Calculated properties

Cu4 Hf3 S8 (space group P4<sub>3</sub>32, cubic); r2SCAN+rVV10; volume of the conventional unit cell (Z = 4) 1156 Å³
B1 cadmium monoxide; AM05; volume of the conventional unit cell (8 atoms) 104.2 Å³
Bi1 P3 S4 Y4 (space group I-42m, tetragonal); hybrid DFT (HSE06); volume of the conventional unit cell 493.4 Å³; number of formula units Z 2; volume per atom 20.56 Å³
Al1 Ga2 P3 (space group Cmc2<sub>1</sub>, orthorhombic); DFT (r2SCAN); volume of the conventional unit cell 488.9 Å³; number of formula units Z 4
Pu5Os3 (space group I4/mcm); DFT (r2SCAN); volume of the conventional unit cell (Z = 4) 701.8 Å³
L12 Fe3Pt (space group Pm-3m); DFT-PBE; volume of the conventional unit cell 52.11 Å³; number of atoms in the cell 4; volume per atom 13.03 Å³
Br1 Cl4 I1 Te1 Tl2 (space group I4, tetragonal); DFT (r2SCAN); volume of the conventional unit cell 581.3 Å³; number of formula units Z 2; volume per atom 32.29 Å³
Ca4 S1 Se7 Si2 (space group Pm, monoclinic); PET-OMAD-S+D3(BJ) (machine-learned potential); volume of the conventional unit cell (14 atoms) 325.1 Å³
Hf1 O6 Pb2 Zr1 (space group P4mm, tetragonal); DFT-PBE; volume of the conventional unit cell 147.8 Å³; number of atoms in the cell 10; volume per atom 14.78 Å³
B1 Ca1 Pt3 (space group P4mm, tetragonal); optPBE-vdW; volume of the conventional unit cell 81.15 Å³; number of atoms in the cell 5; volume per atom 16.23 Å³
Ag1 La2 O4 (space group I4/mmm, tetragonal); DFT (r2SCAN); volume of the conventional unit cell 213.5 Å³; number of formula units Z 2; volume per atom 15.25 Å³
K5Na24 (space group Cmmm); DFT (r2SCAN); volume of the conventional unit cell 2612 Å³; number of atoms in the cell 58
Pd1 S1 Sn1 Te3 (space group Cm, monoclinic); rVV10; volume of the conventional unit cell (Z = 2) 321.6 Å³
Y4Co2Ni6SiGe7 (space group I-42m); PET-OMat-S (machine-learned potential); volume of the conventional unit cell 632.9 Å³; number of formula units Z 2
As12 Sn3 Sr14 (space group R3, rhombohedral); r2SCAN+rVV10; volume of the conventional unit cell (hexagonal axes) 2550 Å³; number of formula units Z 3; volume per atom 29.31 Å³
Zr2SnSSe5 (space group Cm); rev-vdW-DF2; volume of the conventional unit cell (Z = 2) 457.1 Å³